Computed values

* Sc₃GeC (space group No. 221): r2SCAN formation energy -0.85 eV atom⁻¹
* Fe2MoO6 (space group Pbcn): r²SCAN+U formation energy -1.76 eV atom⁻¹
* Cu₃In₂GaS₆ (space group No. 5): HSE06 formation energy -0.67 eV atom⁻¹
* ZnSnBiSb (space group No. 160): r²SCAN+rVV10 formation energy 0.04 eV atom⁻¹